At the HSE06 level, NaAu$_{2}$O$_{4}$ [I4$_{1}$/a] shows a calculated gap of one spin of 3.57 eV.